Calculated properties

Formula & Theory & Remark & Result \\
\hline
Sn(100) on PbWO₄(001) & r2SCAN+rVV10 & this method failed a lab check: a work of adhesion's change between two substrates & work of separation W_sep 0.37 J m-2; W_ad (capped at 2γ_metal) 0.37 J m-2; θ_c 113 degrees \\
film of K₂O(110) on PdS(101) & r2SCAN+rVV10 & - & work of separation W_sep 1.33 J m-2; shortest nearest-neighbour distance across the interface 2.00 angstrom; interface dipole Δ -2.89 eV \\
Pca21 Bi2MoO6(100) on P63mc ZnO(10-10) & r2SCAN+rVV10 & - & work of separation W_sep 1.25 J m-2; shortest nearest-neighbour distance across the interface 1.95 angstrom; interface dipole Δ 0.680 eV \\
film of Ag₂SiS₃(001) on BP(110), fit 2 & r2SCAN+rVV10 & - & work of separation W_sep 0.842 J m-2; shortest nearest-neighbour distance across the interface 2.02 angstrom; interface dipole Δ -0.669 eV \\
film of V₈N(100) on Ba₂PdF₆(100) & r2SCAN+rVV10 & this method failed a lab check: work of separation & work of separation W_sep 1.67 J m-2 \\
Mo(110) on S-terminated Ti₂SC(0001) & r2SCAN+rVV10 & - & work of separation W_sep 3.18 J m-2; W_ad (capped at 2γ_metal) 3.18 J m-2; θ_c 93 degrees; interfacial spacing d 1.91 angstrom \\
RuAl(110) on KBr(001) & r2SCAN+rVV10 & this method failed a lab check: a work of adhesion's change between two substrates & work of separation W_sep 0.46 J m-2; W_ad (capped at 2γ_metal) 0.46 J m-2; θ_c 146 degrees \\
film of Ta(110) on Nb₂O₅(001) & r2SCAN+rVV10 & this method failed a lab check: work of separation & work of separation W_sep 2.62 J m-2 \\
film of CaSO₄(010) on Zn₃Mo₂O₉(102̄) & r2SCAN+rVV10 & - & work of separation W_sep 0.470 J m-2; shortest nearest-neighbour distance across the interface 1.96 angstrom; interface dipole Δ 0.00959 eV \\
film of 4H SiC(0001)A on Cu₂O(111) & r2SCAN+rVV10 & - & work of separation W_sep 3.59 J m-2; shortest nearest-neighbour distance across the interface 1.66 angstrom; interface dipole Δ 1.56 eV \\
P-6m2 TaN(10-10) on P21/c HfO2(11-1) & r2SCAN+rVV10 & this method failed a lab check: work of separation & work of separation W_sep 1.24 J m-2 \\
film of Hf₅Te₄(110) on ThNi₂(101̄1) & r2SCAN+rVV10 & - & work of separation W_sep 1.71 J m-2; shortest nearest-neighbour distance across the interface 2.55 angstrom; ΔΦ (Hf₅Te₄ relative to ThNi₂) 0.16 eV \\
film of Ru(0001) on Hf(0001) & r2SCAN+rVV10 & - & work of separation W_sep 5.50 J m-2; shortest nearest-neighbour distance across the interface 2.53 angstrom; ΔΦ (Ru relative to Hf) 0.417 eV \\
film of CaIr₂P₂(0001) on K₂PdCl₆(111) & r2SCAN+rVV10 & - & work of separation W_sep 1.35 J m-2; shortest nearest-neighbour distance across the interface 2.40 angstrom; interface dipole Δ -1.55 eV \\
film of Pd(111) on HfS₂(0001) & r2SCAN+rVV10 & this method failed a lab check: work of separation & work of separation W_sep 1.30 J m-2 \\
film of ScAlN₂(010) [wurtzite (10-10)] on YOF(0001) & r2SCAN+rVV10 & - & work of separation W_sep 0.917 J m-2; shortest nearest-neighbour distance across the interface 2.24 angstrom; interface dipole Δ 0.0618 eV \\
P63/mmc AuSn(0001) on Immm RbO(011) & r2SCAN+rVV10 & this method failed a lab check: work of separation & work of separation W_sep 0.51 J m-2 \\
Cmcm InPO4(011) on Cm AlGa3N4(010) [wurtzite (11-20)] & r2SCAN+rVV10 & - & work of separation W_sep 1.35 J m-2; shortest nearest-neighbour distance across the interface 1.82 angstrom \\
R3m InSe(0001) on R-3m Bi2Se3(0001) & r2SCAN+rVV10 & - & work of separation W_sep 0.274 J m-2; shortest nearest-neighbour distance across the interface 3.74 angstrom; interface dipole Δ -0.00385 eV \\
film of Zr(101̄1) on InGaO₃(101̄0) & r2SCAN+rVV10 & this method failed a lab check: work of separation & work of separation W_sep 3.18 J m-2 \\
P21/c Ba2TiO4(10-1) on Fm-3m KCl(110) & r2SCAN+rVV10 & - & work of separation W_sep 0.65 J m-2; shortest nearest-neighbour distance across the interface 2.58 angstrom; interface dipole Δ -0.04 eV \\
film of Cu(100) on Ti₃AlN(100) & r2SCAN+rVV10 & - & work of separation W_sep 3.15 J m-2; shortest nearest-neighbour distance across the interface 2.40 angstrom; ΔΦ (Cu relative to Ti₃AlN) 0.476 eV \\
film of Nb₃Te₄(101̄0) on Si₃Ge(110) [diamond structure (100)] & r2SCAN+rVV10 & this method failed a lab check: work of separation & work of separation W_sep 1.23 J m-2 \\
P63mc ZnS(10-10) [4H polytype] on P-3m1 SnS2(0001) & r2SCAN+rVV10 & - & work of separation W_sep 0.294 J m-2; shortest nearest-neighbour distance across the interface 2.53 angstrom; interface dipole Δ 0.529 eV \\